Computed values

Task: estimate the r2SCAN+rVV10 with HSE06 band edges result for the trigonal GeO2(10-10)/AlPO4(10-10) interface.
Answer: valence offset (film less substrate) -0.337 eV and conduction offset (film less substrate) -2.75 eV

Q: What does r2SCAN+rVV10 give for R-3c AlF3(01-12) on Pbca HfO2(001)?
A: The work of separation is 0.990 J/m², the shortest distance across is 1.88 Å and the interface dipole is 1.11 eV.

Task: estimate the v2-sregTM result for orthorhombic Co2FeGe2Mn in Pmc21 (superlattice, 1/1 stacking).
Answer: density of states within about 0.4 eV of the Fermi level 0.567 states/eV per atom, spin polarisation near the Fermi level -34.13 % and largest spin moment on one atom 3.287 μB

Task: estimate the DFT (PBEsol) result for tetragonal AlCd4Zn2 in I4/mmm.
Answer: volume 20 Å³/atom

Task: estimate the r2SCAN meta-GGA result for trigonal HfLaO6Sb in P-31c (T = 300 K).
Answer: frequency below which heat is carried (50%) 55 cm-1 and frequency below which heat is carried (90%) 155 cm-1

Task: estimate the r2SCAN meta-GGA result for monoclinic AlLa2MnS6 in P21/c.
Answer: mean Bader charge (La) 1.96 e, mean Bader charge (Mn) 1.34 e, mean Bader charge (Al) 2.34 e and mean Bader charge (S) -1.26 e

Q: What does r2SCAN meta-GGA give for cubic BaBiMgO6Sr in F-43m?
A: The quadrupole coupling size (O) is 3.92 MHz and the highest NQR line (O) is 1.15 MHz.

Q: What does r2SCAN meta-GGA give for monoclinic BS3Y in P21/c?
A: The mean phonon frequency (Y) is 132 cm-1, the mean phonon frequency (B) is 630 cm-1 and the mean phonon frequency (S) is 259 cm-1.

Task: estimate the r2SCAN meta-GGA result for cubic Ir3Mn in Pm-3m.
Answer: highest phonon frequency 249 cm-1, mean phonon frequency 151 cm-1, Debye temperature of the mean phonon frequency 290 K, widest phonon gap 0 cm-1, zero point energy 28.1 meV/atom and isochoric specific heat at 298 K 0.150 J/(g K)

Task: estimate the r2SCAN meta-GGA result for WRu2Zn in Fm-3m.
Answer: shear modulus 128 GPa, Young's modulus 334 GPa, Poisson ratio 0.30, density 13.4 g/cm³, hydrostatic bulk modulus 282 GPa and universal anisotropy index 0.11

Task: estimate the r2SCAN meta-GGA result for hexagonal perovskite Ba3MgO9Ru2.
Answer: bulk modulus 118 GPa

Q: What does HSE06 hybrid DFT give for Cs3RbAu2Sb2 in Pm?
A: The calculated least direct gap is 1.63 eV, the calculated band gap with spin-orbit coupling is 1.46 eV and the calculated least direct gap with spin-orbit coupling is 1.58 eV.

Q: What does r2SCAN+rVV10 give for the Au(110)/1L MoTe2 junction?
A: The unrelaxed work of separation is 0.895 J/m², the spacing is 2.611 Å, the work function of the contact is 5.004 eV and the change of vacuum level on adding the sheet is -0.777 eV.

Task: estimate the r2SCAN+rVV10 result for MnTe in F-43m.
Answer: energy of formation -0.5 eV/atom
Experimentally, MnTe (P63/mmc) has a formation enthalpy of -26.6 kcal/mol (298 K, calorimetry).

Task: estimate the r2SCAN meta-GGA result for Ni3Pb in P63/mmc.
Answer: density 11.93 g/cm³, mean distance to the nearest neighbour 2.545 Å, lattice constant a 5.380 Å, lattice constant c 4.255 Å and mean distance from the Ni site to its 10 nearest neighbours 2.606 Å

Q: What does HSE06 hybrid DFT give for Al3O3(PO4) in R3m?
A: The electronic permittivity is 2.74, the refractive index is 1.65, the birefringence is 0.009, the reflectance below the gap is 0.061 and the electronic polarisability is 9.75 Å³ per formula unit.